crystal	space group	theory	remark	result
Ac4NiMn3O12	C2/m, #12	r2SCAN+U	-	unit cell volume 495.2 Å³; number of formula units Z 2
SrBi2S6	P-31m, #162	PBEsol	-	unit cell volume 245.3 Å³; number of atoms in the cell 9
BaGd2O3	C2/m	PBEsol	-	unit cell volume (Z = 2) 190.2 Å³
Pt4NiAl4Co	Amm2, #38	EAM (force field)	doubtful: it relaxed to a cell whose proportions differ from the given one's by over 8%	unit cell volume (20 atoms) 286.2 Å³
LaCoAl5	P4/mmm, #123	r2SCAN+rVV10	-	unit cell volume 128.1 Å³; number of formula units Z 1; volume per atom 18.29 Å³
CsHgZnCl5	C2/c	r2SCAN+rVV10	-	unit cell volume (32 atoms) 936.0 Å³
RbAcS2	P6_3/mmc, #194	SevenNet-0 (machine-learned potential)	-	unit cell volume (Z = 2) 271.7 Å³
GdAgOSe	P4/nmm	PBEsol	-	unit cell volume 143.0 Å³; number of atoms in the cell 8; volume per atom 17.87 Å³
CaCu	P6_3/mmc, #194	HSEsol	-	unit cell volume 212.4 Å³; number of formula units Z 4
BaGe2	Cmmm, #65	r2SCAN	-	unit cell volume 171.1 Å³; number of formula units Z 2
Cu3Fe3MoO8	R-3m	PBE+U	-	unit cell volume (hexagonal axes) 618.3 Å³; number of formula units Z 3; volume per atom 13.74 Å³
L12 YPd3	Pm-3m	r2SCAN	-	unit cell volume (Z = 1) 68.68 Å³
Y2NpO6	Immm, #71	r2SCAN	-	unit cell volume (Z = 2) 224.3 Å³
Ti2VNi3	R-3m, #166	r2SCAN	-	unit cell volume (hexagonal axes) 232.0 Å³; number of formula units Z 3
lonsdaleite (C)	P6_3/mmc, #194	LAK	-	unit cell volume (4 atoms) 22.96 Å³
WAs2	P-6m2, #187	r2SCAN	-	unit cell volume (3 atoms) 57.52 Å³
Sc5Co4Ga	P4/mmm	r2SCAN	-	unit cell volume 162.2 Å³; number of formula units Z 1
RaCeO3	Imma, #74	r2SCAN	-	unit cell volume 355.0 Å³; number of atoms in the cell 20; volume per atom 17.75 Å³
B1 ScN	-	PET-MAD-S 1.6 (machine-learned potential)	-	unit cell volume (8 atoms) 89.81 Å³; volume per atom 11.23 Å³
α-PbAlO(BO3)	-	PBEsol, at 300 K with vibrations, on the crystal relaxed again in that	-	unit cell volume (Z = 4) 326.5 Å³
LiCu3ZrS4	P-43m, #215	HSE06	-	unit cell volume 179.5 Å³; number of formula units Z 1
Nb4CN3	Pm, #6	TM	-	unit cell volume (Z = 1) 94.93 Å³; volume per atom 11.87 Å³
Tm2Re3Si5	P4/mnc	r2SCAN	-	unit cell volume 648.4 Å³; number of formula units Z 4
TiCo2Ga	P4/mmm, #123	MACE-MPA-0 (machine-learned potential)	-	unit cell volume 49.78 Å³; number of atoms in the cell 4
SnGeSc4Te8	R3m, #160	HSE06	-	unit cell volume (hexagonal axes) 1394 Å³; number of formula units Z 3
In4AlSb5	R3m	PBEsol	-	unit cell volume (hexagonal axes) 1005 Å³; number of formula units Z 3; volume per atom 33.49 Å³
Rb2MoF6	P-3m1, #164	PBEsol	-	unit cell volume (9 atoms) 147.9 Å³
Na3B2H6(BH4)	Pm, #6	r2SCAN	-	unit cell volume (16 atoms) 165.0 Å³; volume per atom 10.31 Å³
Li8B2N4(CN2)	C2/m, #12	r2SCAN+rVV10	-	unit cell volume 326.7 Å³; number of formula units Z 2
Ca2ScO3F	P4/nmm	WC	-	unit cell volume 190.8 Å³; number of formula units Z 2
ordered Ge0.5Si0.5MoSb	P-4m2, #115	r2SCAN+D3(BJ)	-	unit cell volume 105.4 Å³; number of atoms in the cell 6
TiAuAl	Cmcm, #63	PET-OMat-S (machine-learned potential)	-	unit cell volume (12 atoms) 197.6 Å³